DFT results

Calculations on the 119Sn Mössbauer spectrum of InSnSe in P-3m1 with r²SCAN+rVV10 yield an isomeric shift of Sn referred to CaSnO3 or SnO2 of 1.88 mm/s, a Mössbauer quadrupole splitting of tin of -0.31 mm/s, a main component V_zz of the EFG tensor at Sn of 3.75 ×10²¹ V/m² and an electric field gradient asymmetry η at the tin nucleus of 0.00. With DFT (LDA), we obtain for Cu2LaLuNi2 in #164 a density of electronic states g(E) within roughly 0.2 eV on either side of the Fermi level of 0.620 states/eV per atom. With hybrid DFT (HSE06), we obtain for O6PuTa in #12 a calculated band-gap energy of 2.24 eV. Calculations on CeNpP4Sr2 in #10 with r²SCAN+rVV10 yield a number of 5d electrons per cerium atom in filled states of 2.3, a number of 4f electrons per cerium atom in filled states of 1.0, a DOS-weighted average of E − E_VBM over occupied Ce 4f states of -0.74 eV, a number of 6d electrons per neptunium atom in filled states of 2.5, a number of 5f electrons per neptunium atom in filled states of 3.9 and a DOS-weighted average of E − E_VBM over occupied Np 5f states of -0.94 eV. With DFT (r2SCAN), we obtain for PtCu2Au5 in Pbam an ε″ (interband, 0.5 eV) of 79, an ε″ (interband, 0.75 eV) of 44, an ε″ (interband, 1 eV) of 37, an ε″ (interband, 1.25 eV) of 20, an ε″ (interband, 1.5 eV) of 17 and an ε″ (interband, 2 eV) of 13. Calculations on CuHIO4 in #62 with r²SCAN+rVV10 shifted to the HSE06 gap yield a n (E ∥ a, λ = 589 nm) of 2.14, a refractive index n_b at 589 nm of 2.12 and an index of refraction along c at a wavelength of 589 nm of 1.85. As measured, CuHIO4 (Pnma) has a refractive index of 2.07 (salesite, at 589 nm, single value). With DFT (r2SCAN), we obtain for LaSc6Zr2 in #187 a ρλ along the worst axis of 112 ×10⁻¹⁶ Ω m² and a transport spin polarization P_t of 4 %. With r²SCAN+rVV10, we obtain for a film of TmN(100) on CaPdF6(12-32) an ideal work of separation of 2.12 J/m², a minimum atom–atom distance between film and substrate of 2.12 angstrom and an interfacial dipole of -2.99 eV.